According to PET-MAD-S 1.6 (machine-learned potential), ScAl6GaN8 [No. 156] has an elastic stiffness coefficient c44 of 67.31 GPa, a polycrystalline Poisson's ratio ν (Hill average) of 0.284, a polycrystalline longitudinal sound velocity of 9.238 km s⁻¹, a shear sound speed (polycrystalline) of 5.073 km s⁻¹ and a θD from elastic constants of 756.8 K.